When Cu₂MgF₆ (Pnnm) is calculated with r²SCAN, the stiffness coefficient c44 is 31.0 GPa, the stiffness coefficient c55 is 31.6 GPa and the stiffness coefficient c66 is 29.7 GPa.

When a C (0001) (P6₃/mmc)/ZrSi₂ (001) (Cmcm) junction is calculated with r²SCAN+rVV10, the W_sep is 0.366 J m-2, the shortest interfacial contact distance is 3.38 Å and the V_CPD is -0.143 eV.

When Li6Ir2Ga (R-3m) is calculated with r²SCAN, the V_zz(Li) is 0.19 ×10²¹ V/m², the lithium electric field gradient (EFG) asymmetry parameter is 0.10, the absolute value of the nuclear quadrupole coupling constant of lithium is 0.180 MHz, the highest pure quadrupole resonance frequency of lithium is 0.090 MHz, the V_zz(Ga) is -15.1 ×10²¹ V/m² and the gallium electric field gradient (EFG) asymmetry parameter is 0.00.

When VMo2 (Cmcm) is calculated with r²SCAN, the C_abs/V of a small sphere in water (400–700 nm) is 9.8 μm²/μm³ and the C_abs/V of a small sphere in water (700–1350 nm) is 3.7 μm²/μm³.